Simulation summary

Crystal & Symmetry & Functional & Remark & Result \\
\hline
yttrium fluoroselenide & P4/nmm & r2SCAN & - & unit cell volume (6 atoms) 106.3 Å³ \\
B20 manganese monosilicide & - & AM05 & doubtful & cell volume V 88.70 Å³; number of formula units Z 4 \\
tetragonal lanthanum oxyfluoride & - & PET-OMat-S (machine-learned potential) & - & cell volume 98.04 Å³; number of formula units Z 2 \\
ferroelectric sodium nitrite & - & r2SCAN & - & unit cell volume (Z = 2) 102.3 Å³; volume per atom 12.79 Å³ \\
SbB$_{7}$P$_{8}$ & Pmm2 & GFN1-xTB (tight binding) & - & cell volume (16 atoms) 267.7 Å³; volume per atom 16.73 Å³ \\
bismuth magnesium titanate & P2$_{1}$/c & r2SCAN & - & unit cell volume (20 atoms) 241.0 Å³ \\
Li$_{2}$SnSSe$_{2}$ & Imm2 & HSE06 & - & cell volume V (12 atoms) 291.4 Å³ \\
Sr$_{2}$ZnRuO$_{6}$ & C2/m & r2SCAN & - & unit cell volume (Z = 2) 244.6 Å³ \\
MnNiAs & Pnma & r2SCAN & - & unit-cell volume 166.3 Å³; number of formula units Z 4 \\
double perovskite barium manganese tungstate & Fm$\bar{3}$m & r2SCAN & not the ground state & conventional cell volume (40 atoms) 552.5 Å³ \\
Nb$_{6}$MoCu$_{5}$ & Immm & MACE-MPA-0 (machine-learned potential) & doubtful: it relaxed to a cell whose proportions differ from the given one's by over 8% & unit-cell volume (Z = 2) 373.0 Å³; volume per atom 15.54 Å³ \\
Ir$_{3}$Sn$_{3}$Ge$_{4}$ & Im$\bar{3}$m & r2SCAN & - & volume of the unit cell 734.0 Å³; number of atoms in the cell 40 \\
La3Pt3InGaSn & Pm & HSE06 & - & conventional cell volume (Z = 1) 207.6 Å³; volume per atom 23.07 Å³ \\
HgCd$_{2}$S$_{3}$ & Cmc2$_{1}$ & r²SCAN+rVV10 & - & unit-cell volume 605.5 Å³; number of atoms in the cell 24 \\
Sr2CaGa2As4 & C2/m & PBEsol & - & unit-cell volume 441.0 Å³; number of atoms in the cell 18 \\
ordered Sn$_{0.2}$Ge$_{0.8}$Se & C2/m & r2SCAN & - & conventional cell volume 464.5 Å³; number of atoms in the cell 20 \\
2H-copper indium oxide & - & HSE06 & - & conventional cell volume (8 atoms) 109.7 Å³ \\
spinel magnesium indium oxide & Fd$\bar{3}$m & PBEsol & - & unit-cell volume (56 atoms) 717.7 Å³ \\
CuZnAs & P$\bar{3}$m1 & PET-MAD-S 1.6 (machine-learned potential) & - & conventional cell volume (Z = 2) 101.9 Å³ \\
ZnSe & P63/mmc & r2SCAN & - & unit cell volume 75.84 Å³; number of atoms in the cell 4 \\
HfZr$_{5}$C$_{2}$N$_{4}$ & Pm & r2SCAN & - & volume of the conventional unit cell 147.8 Å³; number of atoms in the cell 12 \\
K$_{2}$AgNbS$_{4}$ & Fddd & PBE & - & unit cell volume (Z = 8) 1856 Å³ \\
strontium thiocyanate & C2/c & r2SCAN & - & unit-cell volume (28 atoms) 537.9 Å³ \\
cubic perovskite NiAgF$_{3}$ & - & MACE-MPA-0 (machine-learned potential) & - & unit cell volume (5 atoms) 64.43 Å³ \\
TiCo2Ni & I-4m2 & PBEsol & - & unit cell volume (Z = 2) 90.21 Å³; volume per atom 11.28 Å³ \\
Sc$_{3}$AlN$_{4}$ & C2/m & LDA & - & unit cell volume 329.0 Å³; number of formula units Z 4 \\
2H delafossite copper gallium oxide & - & MACE-MPA-0 (machine-learned potential) & - & unit cell volume 91.81 Å³; number of formula units Z 2 \\
As2TeO8 & P21/c & r²SCAN+rVV10 & - & unit cell volume (22 atoms) 238.7 Å³ \\
BaAg$_{2}$Te$_{2}$ & Pnma & r²SCAN+rVV10 & - & unit cell volume 595.0 Å³; number of formula units Z 4 \\
C20H8N2S4 & P21 & HSE06+D3(BJ) & - & volume of the conventional unit cell (68 atoms) 807.4 Å³ \\
Ti$_{5}$Sb & Cmmm & r2SCAN & - & volume of the unit cell (12 atoms) 212.2 Å³; volume per atom 17.69 Å³ \\
BiSbCl$_{6}$ & Fddd & r²SCAN+rVV10 & - & unit cell volume (Z = 8) 1848 Å³; volume per atom 28.87 Å³ \\